Calculated properties

According to r²SCAN, LaMg4Pd in No. 63 has a magnetic moment per atom of 0.00 Bohr magnetons per atom.
According to r2SCAN+rVV10, InBi in Pnma has a magnetic moment per atom of 0.00 Bohr magnetons per atom.
At the GGA-PBEsol level, RhCo7 in No. 225 ((001) plane strained biaxially by +1.5%) shows a magnetic moment per atom of 1.55 Bohr magnetons per atom.
At the r²SCAN level, W3In in No. 63 shows a magnetic moment per atom of 0.00 Bohr magnetons per atom.
According to r²SCAN, Hf4FeCuP2 in No. 6 has a magnetic moment per atom of 0.00 Bohr magnetons per atom.
According to r2SCAN0, ZnAl2O4 in R-3 has a magnetic moment per atom of 0.00 Bohr magnetons per atom.
At the r2SCANh level, K2AuAl3Te6 in No. 15 shows a magnetic moment per atom of 0.00 Bohr magnetons per atom.
According to LDA, MnIr2Co in No. 123 has a magnetic moment per atom of 0.46 Bohr magnetons per atom.
At the r²SCAN level, the FeNi2(001) surface in No. 63 (film 3.5 angstroms in thickness) shows a magnetic moment per atom of 1.58 Bohr magnetons per atom.
At the r²SCAN level, Co2PdFe2 in C2/m shows a magnetic moment per atom of 1.95 Bohr magnetons per atom.
According to r²SCAN, Bi2TeO6 in No. 64 has a magnetic moment per atom of 0.00 Bohr magnetons per atom.
At the r²SCAN level, Cr3Mn3C in No. 227 shows a magnetic moment per atom of 0.16 Bohr magnetons per atom.